First-principles data

- GaBr₂ (gallium(II) bromide) in Cm: optB88-vdW volume of the unit cell 404.5 Å³, number of atoms in the cell 12
- rutile tantalum dioxide: r2SCAN meta-GGA volume of the unit cell 70.57 Å³, number of formula units Z 2
- TiV₂C₂ in C2/m: PET-OMat-S (machine-learned potential) volume of the unit cell 111.3 Å³, number of atoms in the cell 10, volume per atom 11.13 Å³
- La3SiCl3 in I4132: r2SCAN meta-GGA volume of the unit cell (56 atoms) 1719 Å³, volume per atom 30.70 Å³